Computed values

| formula | space group | method | result |
|---|---|---|---|
| CaZnF5 | C2/c | HSE06 | conventional cell volume 407.5 Å³; number of formula units Z 4 |
| cubic PtPdSi | F-43m, No. 216 | MS-PBEl | volume of the conventional unit cell 182.2 Å³; number of atoms in the cell 12 |
| tetragonal Ta3Al5 | P4/mmm, No. 123 | revTPSS | unit cell volume 128.4 Å³; number of atoms in the cell 8 |
| rhombohedral Rb2InBiBr6 | R3, No. 146 | CAM-B3LYP | unit cell volume (hexagonal axes, 30 atoms) 1278 Å³; volume per atom 42.61 Å³ |
| defect chalcopyrite ZnIn2Te4 | - | revPBE | unit cell volume 514.6 Å³; number of atoms in the cell 14 |
| trigonal GeSn2C3 | P3m1, No. 156 | rev-vdW-DF2 | conventional cell volume 88.70 Å³; number of atoms in the cell 6; volume per atom 14.78 Å³ |
| MgHfO3 | Cmce | MACE-MPA-0 (machine-learned potential) | volume of the conventional unit cell 497.0 Å³; number of atoms in the cell 40 |
| TaWTi2S8 | P3m1 | rVV10 | unit cell volume (12 atoms) 234.8 Å³ |